{"compound": "tetragonal PbGa₂K₂", "space_group": "I4/mmm", "method": "r2SCAN", "volume [Å³ per atom]": 33.2}
{"compound": "α-lithium oxide", "system": "-2% equibiaxial strain in (001)", "method": "LDA", "mean electron effective mass [electron masses]": 0.49}
{"compound": "orthorhombic Sc₂BaS₄", "space_group": "Cmcm", "method": "HSE06", "calculated band gap [eV]": 1.75}
{"compound": "cubic BeCo₂Ta", "space_group": "Fm3̄m", "method": "r2SCAN", "density [g/cm³]": 10.83, "energy above competing phases [meV/atom]": 7, "cohesive energy [eV/atom]": 5.53, "states at Fermi level [per eV per atom]": 0.24}